DFT results

## MgSO4 in I-4, +1% uniaxial strain along [001]
r2SCAN meta-GGA results
lowest zone-center optical phonon frequency (negative if imaginary): 88.25 cm^-1

## CsIF6 in R-3m
r2SCAN meta-GGA results
lowest zone-center optical phonon frequency (negative if imaginary): -79.05 cm^-1
average ε∞: 2.206
directionally averaged long-wavelength refractive index: 1.485
extraordinary minus ordinary refractive index: 0.005

## HgHfBr6 in R-3, on the lattice of HgHfCl6
DFT (PBEsol) results
lowest zone-center optical phonon frequency (negative if imaginary): 24.07 cm^-1
average ε∞: 6.806
directionally averaged long-wavelength refractive index: 2.609

## Bi2Se2Te in I4/mmm
HSE06 hybrid DFT results
lowest zone-center optical phonon frequency (negative if imaginary): -70.06 cm^-1

## Al2BAs3 in P3m1, -0.5% uniaxial strain along [0001]
DFT (PBEsol) results
lowest zone-center optical phonon frequency (negative if imaginary): 61.03 cm^-1
mean κ_lat (T = 300 K): 28.90 W/m·K
lattice contribution to the thermal conductivity normal to the c axis at 300 K: 31.06 W/m·K
c-axis κ_lat at 300 K: 24.58 W/m·K
direction-averaged lattice contribution to the thermal conductivity at 300 K with every element isotopically pure: 29.07 W/m·K

## CaAgCuSi2 in I-4m2
PET-MAD-S 1.6 (machine-learned potential) results
lowest zone-center optical phonon frequency (negative if imaginary): 102.7 cm^-1

## CaMnCr4Se8 in F-43m, -0.5% uniaxial strain along [111]
HSE06 hybrid DFT results
lowest zone-center optical phonon frequency (negative if imaginary): 83.09 cm^-1

## GeTe2 in Pbcn, +4.5% shear strain between [100] and [001]
DFT (PBEsol) results
lowest zone-center optical phonon frequency (negative if imaginary): 16.26 cm^-1